Simulation summary

Within r2SCAN meta-GGA, LaMgNiSn<sub>2</sub> (space group P4/nmm) is found to have a calculated band gap with spin-orbit coupling of 0.00 eV.

Within r2SCAN meta-GGA, Ni<sub>2</sub>AuAl (space group P4/mmm) is found to have a calculated band gap with spin-orbit coupling of 0.00 eV.

Pd9Ga2Sb (space group P4/mmm) was studied in r2SCAN meta-GGA, where its calculated band gap with spin-orbit coupling equals 0.00 eV.

La<sub>6</sub>CoIrPt<sub>2</sub> (space group R3) was studied in r2SCAN meta-GGA, where its calculated band gap with spin-orbit coupling equals 0.00 eV.

Within r2SCAN meta-GGA, HfV<sub>2</sub> (space group I4/mmm) is found to have a calculated band gap with spin-orbit coupling of 0.00 eV. In the lab, HfV2 (C15 Laves (MgCu2 type), Fd-3m) shows a band gap of 0 eV (a metal, no gap).

Within r2SCAN meta-GGA, TiRhPt<sub>3</sub> (space group C2/m) is found to have a calculated band gap with spin-orbit coupling of 0.00 eV.

CaCd<sub>8</sub>Zn<sub>7</sub>Te<sub>12</sub>Se<sub>4</sub> (space group P1) was studied in HSEsol, where its calculated band gap with spin-orbit coupling equals 1.47 eV, its density equals 5.61 g/cm³ and its energy above competing phases equals 62 meV/atom.

ScNi<sub>2</sub>Sn (space group P6<sub>3</sub>/mmc) was studied in r2SCAN meta-GGA, where its calculated band gap with spin-orbit coupling equals 0.00 eV.

Within HSE06 hybrid DFT, SrAuP (space group P-6m2) is found to have a calculated band gap with spin-orbit coupling of 0.00 eV.

Within HSE06 hybrid DFT, AgAuTe2 (space group C2/m) is found to have a calculated band gap with spin-orbit coupling of 0.00 eV.

Pt<sub>3</sub>Cu<sub>2</sub>Ag (space group P-3m1) was studied in r2SCAN meta-GGA, where its calculated band gap with spin-orbit coupling equals 0.00 eV.

Within r2SCAN meta-GGA, VAg2Au8 (space group P-1) is found to have a calculated band gap with spin-orbit coupling of 0.00 eV.

A disordered solid solution of MgZnTe (50% Mg) (space group P6<sub>3</sub>mc) was studied in HSE06 hybrid DFT, where its calculated band gap with spin-orbit coupling equals 2.41 eV and its calculated gap bowing equals 0.73 eV.

Within r2SCAN+rVV10, Sr<sub>3</sub>Pa<sub>2</sub>PuAs<sub>6</sub> (space group C2/m) is found to have a calculated band gap with spin-orbit coupling of 0.00 eV.

Within HSEsol, Ba<sub>8</sub>Bi<sub>8</sub>AtCl<sub>39</sub> (space group P2) is found to have a calculated band gap with spin-orbit coupling of 2.01 eV, a density of 3.57 g/cm³ and an energy above competing phases of 88 meV/atom.

A disordered solid solution of Ga<sub>0.5</sub>In<sub>0.5</sub>TaO<sub>4</sub> (space group P2/c) was studied in HSE06 hybrid DFT, where its calculated band gap with spin-orbit coupling equals 5.23 eV, its calculated least direct gap equals 5.54 eV and its calculated gap bowing equals 0.17 eV.